{"formula": "Rh₇In", "sg": "Fm3̄m, No. 225", "xc": "derived from the RPA on the volume (on r2SCAN's orbitals)", "mass density ρ within the random phase approximation (RPA) [g cm⁻³]": 12.03}
{"formula": "MnFe₆Al₃", "sg": "P2₁/m, No. 11", "xc": "derived from the RPA on the volume (on r2SCAN's orbitals)", "mass density ρ within the random phase approximation (RPA) [g cm⁻³]": 6.14}